First-principles data

r2SCAN+rVV10 predicts that monoclinic SnVTe4 (C2/m, monoclinic) has a calculated bandgap of 0.00 eV. r²SCAN predicts that rhombohedral In2TeSe2 (R-3m, rhombohedral) has an incompressibility of 26 GPa. HSE gives trigonal Pd2AuAgSn4 (P-3m1, trigonal) a wavenumber of the lowest-lying optical phonon at the Brillouin zone centre (negative if imaginary) of 50.04 cm⁻¹. r²SCAN predicts that LaMnGe3 (P63/mmc) has an Im ε_inter at ħω = 0.5 eV of 42, an Im ε_inter at ħω = 0.75 eV of 39, an Im ε_inter at ħω = 1 eV of 43, an Im ε_inter at ħω = 1.25 eV of 35, an Im ε_inter at ħω = 1.5 eV of 26 and an Im ε_inter at ħω = 2 eV of 23. r²SCAN predicts that monoclinic Ag5AuF6 (C2/m, monoclinic) (remark: has imaginary modes) has a largest imaginary phonon frequency of -52 cm⁻¹, a highest lattice vibrational frequency of 507 cm⁻¹ and a maximum longitudinal phonon frequency at the Gamma point of 507 cm⁻¹. r²SCAN predicts that rhombohedral MgNi3Si6 (R-3m, rhombohedral) has an incompressibility of 132 GPa. r²SCAN gives La2AuZn4Ge3 (P-4m2) a plasma energy ħω_p of 3.40 eV, a root-mean-square Fermi velocity of 6.98 ×10⁵ m/s, a ρλ of 32.4 ×10⁻¹⁶ Ω m², a smallest intraband plasma frequency of 1.29 eV, a maximum plasma frequency of 4.06 eV and a product of resistivity and electron mean free path along the most favourable axis of 23.3 ×10⁻¹⁶ Ω m². r²SCAN gives Cs3NaCr2O8 (P-3m1) an effective mass of electrons in the (001) plane of 10 m₀ and an electron mass parallel to the c-axis of 4.2 m₀. r²SCAN gives monoclinic Nb3Mn8Al (Cm, monoclinic) a niobium 4d occupation number per atom of 4.4, a normalized first moment of the occupied Nb 4d projected density of states about EF of -2.12 eV, a manganese 3d occupation number per atom of 5.7, a normalized first moment of the occupied Mn 3d projected density of states about EF of -2.81 eV, an aluminum 3p occupation number per atom of 2.6 and a normalized first moment of the occupied Al 3p projected density of states about EF of -3.28 eV. r²SCAN predicts that the (010) face of orthorhombic CaRuO3 (calcium ruthenium trioxide) (Pnma, orthorhombic) has a r2SCAN-calculated hydrogen adsorption energy ΔE_H of -0.924 eV, an energy of adsorption of CO (r²SCAN meta-GGA) of -2.03 eV and an atomic hydrogen adsorption energy minus CO adsorption energy from the r²SCAN meta-GGA of 1.10 eV. r2SCAN+rVV10 shifted to the HSE06 gap predicts that triclinic C15H12N4OS (P-1, triclinic) has a RI (long-wavelength limit) of 1.92, an ε_inf of 3.69, an index of refraction at 589 nm of 2.00, a Δn (long-wavelength limit) of 0.580, a double refraction for 589 nm light of 0.679 and an Abbe no. of 15. PET-OMAD-S (machine-learned potential) predicts that tetragonal Sb4AlNAs4 (I-4, tetragonal) (+0.5% uniaxial deformation along [110]) (remark: doubtful: the cells may differ in a second way, such as a distortion that only some of them made, so their differences needn't come from the stated change) has a wavenumber of the lowest-lying optical phonon at the Brillouin zone centre (negative if imaginary) of 52.37 cm⁻¹. r²SCAN gives LaPd2In2 (P21/m) a CIELAB lightness L* of 79, an a* coordinate in CIELAB color space of -2, a b* value of 17 and a C* value in CIELAB color space of 17. r2SCAN+U predicts that tetragonal MgFeAlO4 (P4_122, tetragonal) has an iron 3d occupation number per atom of 5.6, an occupied Fe 3d band centre relative to the VBM of -5.68 eV, an aluminum 3p occupation number per atom of 0.6, an occupied Al 3p band centre relative to the VBM of -4.04 eV, an oxygen 2p occupation number per atom of 5.3 and an occupied O 2p band centre relative to the VBM of -2.83 eV. r2SCAN+rVV10 predicts that triclinic TlSnS3 (P-1, triclinic) has an E(VB) − E(VB−1) of 0.36 eV. HSE predicts that rhombohedral MnNiF6 (R-3, rhombohedral) has a largest local spin magnetic moment μ_spin of 2.701 μB. r²SCAN predicts that monoclinic Au8Ga2Si (C2/m, monoclinic) has a plasma energy ħω_p of 5.31 eV, a root-mean-square Fermi velocity of 8.35 ×10⁵ m/s, a ρλ of 15.7 ×10⁻¹⁶ Ω m², a smallest intraband plasma frequency of 5.09 eV, a maximum plasma frequency of 5.55 eV and a product of resistivity and electron mean free path along the most favourable axis of 14.5 ×10⁻¹⁶ Ω m². r²SCAN predicts that Ba6IrPtAu2 (R3) has a ΔHf of -0.55 eV atom⁻¹. r²SCAN predicts that orthorhombic LaIrCuGa5 (Imm2, orthorhombic) has a Fermi-level density of states of 0.34 per eV per atom. HISS predicts that wurtz-stannite Cu2HgSiS4 has a calculated bandgap of 2.29 eV. r2SCAN with HSE06 band edges gives O vacancy in Y3ScO6 (Ia-3) (in the growth that favours it most) a formation energy at the VBM for charge state +2 of -6.75 eV, a formation energy at the VBM for charge state +1 of -3.69 eV, a formation energy at the VBM for charge state 0 of 0.47 eV, a formation energy at the VBM for charge state -1 of 5.45 eV and a formation energy at the VBM for charge state -2 of 10.76 eV. HSE06+D3(BJ) predicts that Ti3TeSe (Cmcm) has a calculated bandgap of 0.00 eV. r2SCAN+U gives monoclinic Ba2AgCo3F12 (C2/m, monoclinic) an n-type DOS effective mass of 19 m₀, an effective conduction band density of states (300 K) of 2e+21 per cm³, an energy of the next same-spin conduction band above the lowest conduction band of 0.08 eV, a spin splitting between the conduction band edges of 2.78 eV, a hole effective mass of 35 m₀ and a hole density-of-states effective mass of 18 m₀. r2SCAN+U shifted to the HSE06 gap predicts that trigonal SrUVO6 (P312, trigonal) has a calculated offset of the absorption onset above the band gap of 0.15 eV, a lowest photon energy with direct absorption coefficient α_dir ≥ 10 μm⁻¹ of 3.38 eV, a direct absorption coefficient at 589 nm of 0.00 per μm and an ideal solar conversion efficiency of a 0.5 micron thick PV cell without phonon-assisted absorption of 6.5 %. r²SCAN predicts that tetragonal Ga6Al (P4/mmm, tetragonal) has a Fermi-level density of states of 0.36 per eV per atom. r²SCAN gives monoclinic Cu3S2 (Cm, monoclinic) a 400–700 nm absorption cross section per volume of a sphere in water in the small-particle limit of 7.2 μm²/μm³ and a 700–1350 nm absorption cross section per volume of a sphere in water in the small-particle limit of 25 μm²/μm³. r2SCAN+U predicts that monoclinic Pr2NiZrO6 (P2_1/c, monoclinic) has a second-order elastic constant C44 of 91.5 GPa, a second-order elastic constant C55 of 72.8 GPa, a second-order elastic constant C66 of 70.7 GPa, a second-order elastic constant C15 of 0.8 GPa, a second-order elastic constant C25 of -0.2 GPa and a second-order elastic constant C35 of -2.5 GPa. Stillinger-Weber (force field) predicts that rhombohedral Hg2STe (R3m, rhombohedral) has a V/N of 29.0 Å^3/atom. r²SCAN predicts that monoclinic ThB2O5 (C2/c, monoclinic) (temp. 300 K) has a cubic force at classical thermal amplitudes (% of harmonic) of 13. r2SCAN+rVV10 with HSE06 band edges gives the Sc(0001)/1L-WS2 contact (remark: this method failed a lab check: a barrier's change between two contacts, against spectra) an Ec − EF at the interface of 0.676 eV and an EF − Ev at the interface of 1.39 eV. r2SCAN+rVV10 gives non-crystalline Sb0.23Se0.77 (remark: a learned potential made the glass) a static dielectric constant ε0 of 22.5. r2SCAN+U predicts that 21R-Ba7Ca2Mn5O20 has an n-type DOS effective mass of 5.7 m₀, an effective conduction band density of states (300 K) of 3.4e+20 per cm³, an energy of the next same-spin conduction band above the lowest conduction band of 0.03 eV, a hole effective mass of 2.9 m₀, a hole density-of-states effective mass of 2.8 m₀ and a hole effective density of states (Nv) at 300 K of 1.2e+20 per cm³.